First-principles data

| formula | symmetry | case | method | remark | result |
|---|---|---|---|---|---|
| MgZr<sub>2</sub>Ir<sub>2</sub> | Immm | - | DFT (r2SCAN) | - | interband ε<sub>2</sub> at 3 eV 16; interband ε<sub>2</sub> at 5 eV 11 |
| RhAu<sub>2</sub>Sn<sub>4</sub> | C2/m | - | DFT (r2SCAN) | - | optical absorption per unit volume of a small spherical particle in water between 400 and 700 nm 13 μm²/μm³; optical absorption per unit volume of a small spherical particle in water between 700 and 1350 nm 4.0 μm²/μm³ |
| AlTi<sub>4</sub>S<sub>8</sub> | F-43m | - | hybrid DFT (HSE06) | - | theoretical VBM–CBM gap 0.8 eV |
| Cu<sub>3</sub>InAl<sub>2</sub> | P4/mmm | - | optB88-vdW | doubtful: it relaxed to a cell whose proportions differ from the given one's by over 8% | atomic volume 15 Å3/atom |
| Cs<sub>3</sub>HSe | Pmmn | - | r2SCAN+rVV10 | - | hull distance 40 meV atom⁻¹; E<sub>coh</sub> 2.35 eV/atom; mass per unit volume 4.29 g cm⁻³ |
| Sc<sub>4</sub>GaGeC<sub>2</sub> (11-20) | P-6m2 | 4.9-Å-thick slab | DFT (r2SCAN) | - | ⟨d<sub>NN</sub>⟩ 2.278 Å; height difference between the highest and lowest nuclei in the film 3.126 Å; minimum atomic pair distance r<sub>min</sub> 2.123 Å |
| Na<sub>2</sub>CdPtO<sub>4</sub> | P2/m | - | r2SCAN shifted to the HSE06 gap | - | index of refraction at 35° to the a-axis for a wavelength of 589 nm 2.06; refractive index (589 nm, 15° from c) 2.26; refractive index along the b axis at 589 nm 2.30 |
| Sr<sub>2</sub>Ca<sub>2</sub>In<sub>2</sub>N | I4<sub>1</sub>/amd | - | DFT (r2SCAN) | - | atomic volume 28 Å3/atom |
| Ba2Zn3GaGe4 | P-4m2 | - | DFT (r2SCAN) | - | atomic volume 22 Å3/atom |
| scheelite-type SrMoO<sub>4</sub> | - | - | hybrid DFT (HSE06) | - | theoretical VBM–CBM gap 5.2 eV |
| CaNi<sub>3</sub>Ga<sub>2</sub> | P6/mmm | - | DFT (r2SCAN) | - | ħω_p,a 2.6 eV; plasma frequency ω<sub>p</sub> along c 7.6 eV |
| TiGe<sub>2</sub>/AlP(001) metal-semiconductor junction | - | - | DFT (r2SCAN) | - | γ<sub>int</sub> 1.13 J m⁻² |
| V<sub>2</sub>S<sub>3</sub> (10-1) | P2<sub>1</sub>/m | terminated by S over S and V | DFT (r2SCAN) | - | azimuthally averaged tensile surface stress 0.8 N/m |
| Mg3ZnO4 | Cm | electrons | HSE06 + spin-orbit coupling | - | Seebeck coefficient (1e+18 cm⁻³ doping, 300 K) -355 μV K⁻¹; Seebeck coefficient (1e+19 cm⁻³ doping, 300 K) -170 μV K⁻¹; Seebeck coefficient (1e+20 cm⁻³ doping, 300 K) -48 μV K⁻¹ |
| InSn<sub>2</sub>S<sub>4</sub> | R-3m | - | r2SCAN+rVV10 | - | net magnetization 0.0 μB per atom |
| MgTaPt<sub>6</sub> | Cmmm | - | DFT (r2SCAN) | - | atomic volume 15 Å3/atom |